First-principles data

Q: What does DFT (r2SCAN) give for LaCo2Si4 (space group Pnma)?
A: The reflectance at 450 nm is 49 %, the reflectance at 550 nm is 51 %, the reflectance at 633 nm is 52 % and the reflectance at 650 nm is 51 %.

Q: What does DFT (r2SCAN) give for Rb4IrO6 (space group R-3c)?
A: The plasma energy is 0.22 eV, the vF,rms is 0.49 ×10⁵ m/s, the bulk resistivity × electron mean free path is 516 ×10⁻¹⁶ Ω m², the smallest intraband plasma frequency is 0.21 eV, the max. plasma freq. is 0.23 eV and the ρλ product along the best axis is 482 ×10⁻¹⁶ Ω m².

Task: estimate the r2SCAN+U result for the (100) rutile-type CoF2 surface (top layer F, then Co).
Answer: direction-averaged surface stress (tensile positive) 1.2 N/m

Q: What does DFT (r2SCAN) give for LiTiSn(PO4)3 (space group R3c)?
A: The average net Bader charge per Li atom is 0.93 e, the average net Bader charge per Ti atom is 2.47 e, the average net Bader charge per Sn atom is 2.80 e, the average net Bader charge per P atom is 3.92 e and the average net Bader charge per O atom is -1.50 e.

Q: What does PET-OMAD-S (machine-learned potential) give for GaAl3N3As (space group P3m1)?
A: The E_f is -0.75 eV per atom.

Task: estimate the r2SCAN+U result for CaW2O6 (space group C2/m).
Answer: volume per atom 13.2 Å³ per atom

Q: What does DFT (r2SCAN) give for half-Heusler TaIrSn?
A: The bulk modulus is 198 GPa.

Task: estimate the rev-vdW-DF2 result for AuSnSb2 (space group Cmmm) (under 2 GPa).
Answer: lowest zone-centre optic mode frequency (negative when imaginary) 58.02 cm-1

Q: What does DFT (r2SCAN) give for ZrTi4Mn5 (space group P4/mmm)?
A: The ρ × λ (worst axis) is 68.8 ×10⁻¹⁶ Ω m² and the spin polarization of the current is -34 %.

Q: What does DFT (r2SCAN) give for SrTeO4 (space group C2/c)?
A: The average net Bader charge per Sr atom is 1.68 e, the average net Bader charge per Te atom is 3.33 e and the average net Bader charge per O atom is -1.25 e.

Q: What does DFT (r2SCAN) give for aluminium cyclohexaphosphate (AlP3O9) (temperature: 300 K)?
A: The frequency below which phonons contribute 50% of κL in 100 nm grains is 100 cm-1 and the frequency below which phonons contribute 90% of κL in 100 nm grains is 348 cm-1.

Task: estimate the r2SCAN+rVV10 result for SnGeSe2 (space group Pmn21) (-0.5% uniaxial strain along [100]).
Answer: volume per atom 25.4 Å³ per atom

Task: estimate the r2SCAN+U result for ZnFeO(PO4) (space group Cc).
Answer: E_f -2.07 eV per atom

Q: What does DFT (r2SCAN) give for BaAl4O7 (space group C2/c) (temperature: 600 K)?
A: The frequency below which phonons contribute 50% of κL in 100 nm grains is 135 cm-1 and the frequency below which phonons contribute 90% of κL in 100 nm grains is 518 cm-1.

Q: What does EAM (force field) give for Mg4Co (space group I4/m)?
A: The Voigt–Reuss–Hill shear modulus is 13.19 GPa, the Hill-averaged Young's modulus is 36.32 GPa, the elastic tensor component C11 is 76.17 GPa, the elastic tensor component C12 is 25.67 GPa, the elastic tensor component C13 is 42.76 GPa and the elastic tensor component C33 is 68.31 GPa.

Q: What does DFT (r2SCAN) give for CaReO4Cl·2H2O (space group Cmcm)?
A: The electron Fröhlich coupling constant is 5.24, the polaronic binding energy of a conduction electron is 249 meV, the polaron-renormalized electron effective mass is 8.3 m₀, the Fröhlich electron-phonon coupling parameter for holes is 16.5 and the mean LO phonon frequency ωLO is 44 meV.